According to r²SCAN, LaY2Co6 in P6/mmm, #191 has a formation enthalpy of -0.1 eV per atom.

At the r²SCAN level, Ti3Rh5Pd in P63/mcm, #193 shows a mean imaginary dielectric constant ε₂ due to interband transitions at wavelengths of 800 to 2500 nm of 28.

According to r2SCAN+rVV10, C10H12Br6N4O in Fdd2, #43 has an O-site Vzz of -12.1 ×10²¹ V/m², a ηQ(O) of 0.82, an unsigned quadrupole coupling constant (QCC) of O of 7.48 MHz and a highest nuclear quadrupole resonance frequency of oxygen of 2.04 MHz.

At the HSE06, on the structure from r2SCAN+U level, Mg2NiNb2O8 in C2/c, #15 shows an ε∞ of 4.15.

At the r²SCAN level, Ta2FeCoRh2Zn2 in P-4m2, #115 shows an ε2 at 0.5 eV excluding the intraband (Drude) term of 32, an ε2 at 0.75 eV excluding the intraband (Drude) term of 34, an ε2 at 1 eV excluding the intraband (Drude) term of 24, an ε2 at 1.25 eV excluding the intraband (Drude) term of 23, an ε2 at 1.5 eV excluding the intraband (Drude) term of 21 and an ε2 at 2 eV excluding the intraband (Drude) term of 23.

At the r2SCAN+rVV10 level, amorphous HfO2–SiO2 (93 mol% HfO2, 7 mol% SiO2) (remark: a learned potential made the glass) shows an average Z*(Hf) of 4.96 e, an average Z*(O) of -2.43 e and an average Z*(Si) of 3.66 e.

According to HSE06, diffusion of interstitial O in zincblende BN (net charge 0) (remark: this method missed its lab check) has an energy barrier for migration in three dimensions of 2.50 eV.

At the SevenNet-l3i5 (machine-learned potential) level, LiIBr2 in R-3m, #166 (remark: without LO-TO splitting) shows a maximum zone-center phonon frequency (no LO-TO splitting) of 216 cm⁻¹.

At the r²SCAN level, LaSc(AsO4)2 in P-3m1 shows an As 4s electron count per atom (filled states) of 0.5, an occupied As 4s band center relative to the valence band maximum of -7.96 eV, an As 4p electron count per atom (filled states) of 1.1, an occupied As 4p band center relative to the valence band maximum of -4.40 eV, an O 2p electron count per atom (filled states) of 4.9 and an occupied O 2p band center relative to the valence band maximum of -2.05 eV.

At the r2SCAN+rVV10 level, Cs2YGaI6 in Fm-3m, #225 shows an energy offset between the first and second valence bands of 0.93 eV.

At the r2SCAN+SOC level, SrPb2UO8 in Cmmm, #65 shows a spin-orbit-induced spin splitting in the valence band of 0.00 meV, a valence-band linear Rashba/Dresselhaus spin-splitting coefficient of 0.00 eV Å, a SOC-induced conduction-band spin splitting of 0.00 meV and a linear spin-splitting coefficient of the conduction band of 0.00 eV Å.

At the r2SCAN+D3(BJ) level, FrLiHgS2 in I-4m2, #119 shows a theoretical VBM–CBM gap of 1.6 eV.

According to PET-OMat-S (machine-learned potential), ScPS in P4/nmm (on the lattice of ScAsS) has a softest optical mode frequency at q = 0 (negative if unstable) of -268.0 cm⁻¹.

According to HSE06, BaYNaSe3 in Cmcm, #63 has a theoretical direct band gap of 2.617 eV.

According to r²SCAN, ZrPt5Zn4 in P4/mmm has a PDOS(EF) of zirconium 4d orbitals per eV per atom of Zr of 0.78, a PDOS(EF) of platinum 5d orbitals per eV per atom of Pt of 0.32 and a PDOS(EF) of zinc 3d orbitals per eV per atom of Zn of 0.007.

According to r2SCAN+rVV10, NaCl(100) [Fm-3m] covered by BiOCl(001) [P4/nmm], lattice match 2 has a separation work of 0.179 J m⁻², a smallest cross-interface atomic separation of 3.33 Å and a potential step due to the interface dipole of -0.140 eV.